Calculated properties

SrCa4Te5 (space group I4/mmm), at 300 K by r2SCAN+rVV10 -> Λ_median of heat-carrying phonons 46 nm, median group velocity of heat-carrying phonons 1.9 km s⁻¹, median τph (heat carriers) 25 ps
KNdSiS4 (space group P21), at 300 K by r2SCAN+rVV10 -> Λ_median of heat-carrying phonons 16 nm, median group velocity of heat-carrying phonons 2.1 km s⁻¹, median τph (heat carriers) 7.1 ps
rhombohedral SrZn(SO4)2 (space group R-3, #148), at 300 K by r²SCAN -> Λ_median of heat-carrying phonons 6.6 nm, median group velocity of heat-carrying phonons 2.5 km s⁻¹, median τph (heat carriers) 2.3 ps
rhombohedral Lu6UO12 (space group R-3, #148), at 300 K by r²SCAN -> Λ_median of heat-carrying phonons 81 nm, median group velocity of heat-carrying phonons 2.6 km s⁻¹, median τph (heat carriers) 26 ps
monoclinic Mg2Te3 (space group C2/c, #15), at 300 K by r2SCAN+rVV10 -> Λ_median of heat-carrying phonons 16 nm, median group velocity of heat-carrying phonons 1.8 km s⁻¹, median τph (heat carriers) 8.3 ps
tetragonal Ag6TaNbS8 (space group P-4m2, #115), at 300 K by r2SCAN+rVV10 -> Λ_median of heat-carrying phonons 44 nm, median group velocity of heat-carrying phonons 1.6 km s⁻¹, median τph (heat carriers) 24 ps
AgZnTe2 (space group I-42d), at 300 K by r2SCAN+rVV10 -> Λ_median of heat-carrying phonons 32 nm, median group velocity of heat-carrying phonons 1.3 km s⁻¹, median τph (heat carriers) 23 ps
stannite Cu2ZnGeSe4 (space group I-42m, #121), at 300 K by r²SCAN -> Λ_median of heat-carrying phonons 170 nm, median group velocity of heat-carrying phonons 2.4 km s⁻¹, median τph (heat carriers) 69 ps